Computed values

With r²SCAN+rVV10, we obtain for GeSb6S10 [R-3m, rhombohedral] (ε_biax = +3% in the (0001) plane, all other strains zero) a total energy per atom referenced to zero strain of 16.67 meV per atom and a mean in-plane stress (negative in compression) of 3.606 GPa.
With vdW-DF-C09, we obtain for NaCuHgSnSe4 [I-4, tetragonal] (under biaxial strain of +2.4% in the (110) plane) a total energy per atom referenced to zero strain of 7.168 meV per atom and a mean in-plane stress (negative in compression) of 1.630 GPa.
With r²SCAN, we obtain for Pd6Cu2B [Fm-3m] (+3% biaxial strain in the (001) plane) (remark: doubtful) a total energy per atom referenced to zero strain of 7.807 meV per atom.